Computed values

r2SCAN run on orthorhombic La-Pt-Ga-Al compound LaPtGa2Al (Imm2) finished: hyperbolic bandwidth = 0.00 eV, ⟨ε_2^inter⟩ (800–2500 nm) = 37
r2SCAN run on rhombohedral Y-Rh-Al compound YRh4Al3 (R-3m) finished: hyperbolic bandwidth = 0.00 eV, ⟨ε_2^inter⟩ (800–2500 nm) = 28
r2SCAN run on rhombohedral Sc-Rh-Pt compound Sc3RhPt3 (R-3) finished: hyperbolic bandwidth = 0.00 eV, ⟨ε_2^inter⟩ (800–2500 nm) = 48
r2SCAN run on rhombohedral Ca-Pd-Pt compound CaPdPt2 (R-3m) finished: hyperbolic bandwidth = 0.00 eV, ⟨ε_2^inter⟩ (800–2500 nm) = 44